Sn6SiC (P3m1) by GFN1-xTB (tight binding) => cell volume (Z = 1) 211.1 Å³
chalcopyrite zinc germanium arsenide by r2SCAN meta-GGA => volume of the conventional unit cell 360.5 Å³, number of atoms in the cell 16
Ga4As3Bi (Pmm2) by GFN1-xTB (tight binding) => volume of the unit cell (Z = 1) 217.3 Å³, volume per atom 27.16 Å³
CsCu(ClO4)Cl2 (Cmcm) by r2SCAN meta-GGA => cell volume V (36 atoms) 786.6 Å³
Ge2Sn (P4/nmm) by MACE-MPA-0 (machine-learned potential) => unit cell volume 136.6 Å³, number of atoms in the cell 6
ordered Sn0.5Ge0.5 (Pmma) by PET-MAD-S 1.6 (machine-learned potential) => conventional cell volume 116.4 Å³, number of atoms in the cell 4
Li3VTe4 (Pm-3m) by PET-OMat-S (machine-learned potential) => unit cell volume 213.3 Å³, number of atoms in the cell 8
La4AlN3 (I4mm) by r2SCAN meta-GGA => volume of the conventional unit cell (16 atoms) 332.2 Å³
MnFe2As3 (P63/mcm) by DFT (PBE) => cell volume (Z = 2) 176.5 Å³, volume per atom 14.71 Å³
AcLuTe3 (Cmcm) by OFR2 => unit cell volume 665.2 Å³, number of formula units Z 4, volume per atom 33.26 Å³
CaNiGe (P4/nmm) by r2SCAN meta-GGA => unit cell volume (6 atoms) 114.5 Å³
In4PNSb2 (R3m) by DFT-LDA => unit cell volume (hexagonal axes, 24 atoms) 633.2 Å³, volume per atom 26.38 Å³
ZrSnS4 (Imma) by r2SCAN meta-GGA => cell volume V 573.7 Å³, number of atoms in the cell 24, volume per atom 23.90 Å³
Lu2CrAlO6 (P4/mmm) by CHGNet 0.3.0 (machine-learned potential) (remark: not the ground state) => conventional cell volume 105.6 Å³, number of formula units Z 1
nickel trichloride (R-3) by r2SCAN+rVV10 => unit cell volume (hexagonal axes, 24 atoms) 454.6 Å³, volume per atom 18.94 Å³
TiV3O9 (Cc) by r2SCAN+U => cell volume 802.4 Å³, number of atoms in the cell 52